DFT results

Compound & Symmetry & Theory & Result \\
\hline
Ag2HgSiS4 & I-42m & r2SCAN meta-GGA & unit-cell volume 358.9 Å³; number of atoms in the cell 16 \\
Al$_5$Zn & Cmmm, No. 65 & SevenNet-0 (machine-learned potential) & unit cell volume (12 atoms) 195.9 Å³ \\